When BaSbO2Cl (space group Cmcm) is calculated with r2SCAN shifted to the HSE06 gap, the refractive index at 589 nm for light polarized along a is 2.00, the RI at 589 nm (along b) is 1.93 and the refractive index along the c axis at 589 nm is 2.05.

We ran r2SCAN+U+rVV10 shifted to the HSE06 gap on Rb2CoI4 (space group P21/m) and found that its refractive index for 589 nm light polarised at an angle of 48° to the a-axis is 1.89, its index of refraction at 589 nm for light polarized 28° from the c-axis is 1.90 and its refractive index at 589 nm nearly normal to the ac plane is 1.91.

When Ba2P3 (space group P21/c) is calculated with r2SCAN+rVV10 shifted to the HSE06 gap, the refractive index for 589 nm light polarised at an angle of 3° to the a-axis is 3.42, the index of refraction at 589 nm almost perpendicular to the ab-plane is 3.95 and the RI at 589 nm (along b) is 4.03.

When Bi2ZnO5 (space group Pbca) is calculated with r2SCAN shifted to the HSE06 gap, the refractive index at 589 nm for light polarized along a is 2.76, the RI at 589 nm (along b) is 2.80 and the refractive index along the c axis at 589 nm is 2.64.

When LiAgCu2Cl4 (space group I-42m) is calculated with r2SCAN shifted to the HSE06 gap, the ordinary index no at 589 nm (E ⊥ c) is 1.91 and the refractive index along the c axis at 589 nm is 1.87.

We ran r2SCAN+U shifted to the HSE06 gap on mozartite CaMnSiO4(OH) and found that its refractive index at 589 nm for light polarized along a is 1.93, its RI at 589 nm (along b) is 1.84 and its refractive index along the c axis at 589 nm is 1.86. Measurements on it find a refractive index of 1.92 (mozartite, at 589 nm, greatest principal value).

When RbNpTeSe (space group R3m) is calculated with r2SCAN+rVV10 shifted to the HSE06 gap, the ordinary index no at 589 nm (E ⊥ c) is 3.03 and the refractive index along the c axis at 589 nm is 2.44.

We ran r2SCAN+rVV10 shifted to the HSE06 gap on Ag(NH3)I (space group P21/m) and found that its RI at 589 nm (along b) is 2.02, its index of refraction at 589 nm for light polarized 3° from the c-axis is 2.05 and its refractive index at 589 nm for light polarized almost perpendicular to the bc plane is 2.17.

When CsBaPO4 (space group P21/m) is calculated with r2SCAN shifted to the HSE06 gap, the RI at 589 nm (along b) is 1.62, the index of refraction at 589 nm for light polarized 32° from the c-axis is 1.63 and the refractive index for 589 nm light polarised at an angle of 19° to the a-axis is 1.64.

When Rb2PoBr6 (space group I4/m) is calculated with r2SCAN shifted to the HSE06 gap with spin–orbit coupling, the ordinary index no at 589 nm (E ⊥ c) is 2.47 and the refractive index along the c axis at 589 nm is 2.43.

When BaZn(CO3)2 (space group R-3) is calculated with r2SCAN shifted to the HSE06 gap, the ordinary index no at 589 nm (E ⊥ c) is 1.76 and the refractive index along the c axis at 589 nm is 1.59.

When K2Li2IrO4 (space group C2/m) is calculated with r2SCAN shifted to the HSE06 gap, the refractive index at 589 nm nearly normal to the ac plane is 0.58, the index of refraction at 589 nm for light polarized 14° from the c-axis is 1.89 and the refractive index for 589 nm light polarised at an angle of 32° to the a-axis is 2.01.

We ran r2SCAN shifted to the HSE06 gap on LaP5O14 (space group P1) and found that its index of refraction at 589 nm for light polarized 52° from the c-axis is 1.57, its index of refraction at 589 nm for light polarized 38° from the c-axis is 1.58 and its refractive index for 589 nm light polarised at an angle of 31° to the a-axis is 1.59.

We ran r2SCAN shifted to the HSE06 gap on LiRuF4 (space group P21/c) and found that its n(589 nm) for E ⊥ bc is 1.72, its RI at 589 nm (along b) is 1.97 and its refractive index along the c axis at 589 nm is 2.03.

When ZnAs2F8 (space group C2/c) is calculated with r2SCAN+rVV10 shifted to the HSE06 gap, the refractive index for 589 nm light polarised at an angle of 5° to the a-axis is 1.56, the RI at 589 nm (along b) is 1.64 and the index of refraction at 589 nm almost perpendicular to the ab-plane is 1.64.

When FrNb(PO4)2 (space group C2/m) is calculated with r2SCAN shifted to the HSE06 gap, the index of refraction at 589 nm for light polarized 25° from the c-axis is 1.76, the RI at 589 nm (along b) is 1.77 and the refractive index for 589 nm light polarised at an angle of 28° to the a-axis is 1.80.

When Mn3Ti3Sb2O16 (space group P1) is calculated with r2SCAN+U shifted to the HSE06 gap, the index of refraction at 589 nm for light polarized 13° from the c-axis is 2.18, the refractive index n at 40° from [010] (λ = 589 nm) is 2.36 and the refractive index for 589 nm light polarised at an angle of 17° to the a-axis is 2.40.

When AgPb(BF4)F2 (space group P1) is calculated with r2SCAN shifted to the HSE06 gap with spin–orbit coupling, the index of refraction at 589 nm for light polarized 38° from the c-axis is 1.59, the refractive index for 589 nm light polarised at an angle of 5° to the a-axis is 1.62 and the refractive index n at 11° from [010] (λ = 589 nm) is 1.64.

We ran r2SCAN shifted to the HSE06 gap on ThPaSi2O8 (space group I-4m2) and found that its ordinary index no at 589 nm (E ⊥ c) is 1.80 and its refractive index along the c axis at 589 nm is 1.84.

We ran r2SCAN+rVV10 shifted to the HSE06 gap on CsAgZrS3 (space group P21/m) and found that its refractive index for 589 nm light polarised at an angle of 18° to the a-axis is 2.48, its RI at 589 nm (along b) is 2.79 and its index of refraction at 589 nm for light polarized 41° from the c-axis is 2.85.

We ran r2SCAN+rVV10 shifted to the HSE06 gap on C8H15F6N2P (space group P21/m) and found that its RI at 589 nm (along b) is 1.46, its refractive index for 589 nm light polarised at an angle of 34° to the a-axis is 1.56 and its index of refraction at 589 nm for light polarized 19° from the c-axis is 1.60.

We ran r2SCAN+rVV10 shifted to the HSE06 gap on LiH2F3 (space group Pnma) and found that its refractive index at 589 nm for light polarized along a is 1.38, its RI at 589 nm (along b) is 1.32 and its refractive index along the c axis at 589 nm is 1.37.

We ran r2SCAN+rVV10 shifted to the HSE06 gap on C10H10HgI2N4 (space group P-1) and found that its refractive index for 589 nm light polarised at an angle of 38° to the a-axis is 1.86, its refractive index n at 35° from [010] (λ = 589 nm) is 2.03 and its index of refraction at 589 nm for light polarized 50° from the c-axis is 2.91.

When Pb2Fe(CN)6 (space group P-3) is calculated with r2SCAN shifted to the HSE06 gap with spin–orbit coupling, the ordinary index no at 589 nm (E ⊥ c) is 2.11 and the refractive index along the c axis at 589 nm is 2.01.